First-principles data

Mg3SbAs [I212121, no. 24] / r2SCAN+rVV10 / magnetization M: 0.00 μ_B/atom
SrMg4Zn [Cmcm] / r²SCAN / magnetization M: 0.00 μ_B/atom
Cu2Hg3S4 [P-1, no. 2] / r2SCAN+rVV10 / magnetization M: 0.00 μ_B/atom
YCdSn [P63/mmc, no. 194] / r²SCAN / magnetization M: 0.00 μ_B/atom
RbKCrCl4 [P21, no. 4] / r2SCAN+rVV10 / magnetization M: 0.00 μ_B/atom
MnSbF8 [P-1, no. 2] / r2SCAN+U+rVV10 / magnetization M: 0.00 μ_B/atom
RbSrAu2Sb2 [P-6m2] / r2SCAN+rVV10 / magnetization M: 0.00 μ_B/atom
Ba3Lu2O5Cl2 [I4/mmm, no. 139] / GGA-PBE / magnetization M: 0.00 μ_B/atom